When Hg$_2$PbF$_6$ in Cmce is calculated with G₀W₀@r2SCAN, the min. E$_g$^dir (G0W0, r2SCAN start) is 3.75 eV and the lowest direct bandgap relative to the fundamental bandgap (one-shot GW from r2SCAN) is 0.00 eV.
We ran G₀W₀@r2SCAN on Ti$_2$DyLaO$_5$S$_2$ in I4mm (start: r²SCAN) (remark: 4f levels left out) and found that its min. E$_g$^dir (G0W0, r2SCAN start) is 2.43 eV and its lowest direct bandgap relative to the fundamental bandgap (one-shot GW from r2SCAN) is 0.00 eV.
We ran G₀W₀@r2SCAN on Pb3HfO8 in P2/c (start: r²SCAN) and found that its min. E$_g$^dir (G0W0, r2SCAN start) is 1.88 eV and its lowest direct bandgap relative to the fundamental bandgap (one-shot GW from r2SCAN) is 0.10 eV.
We ran G₀W₀@r2SCAN on As$_2$Te$_2$S in R$\bar{3}$m (start: r²SCAN) and found that its min. E$_g$^dir (G0W0, r2SCAN start) is 1.02 eV and its lowest direct bandgap relative to the fundamental bandgap (one-shot GW from r2SCAN) is 0.08 eV.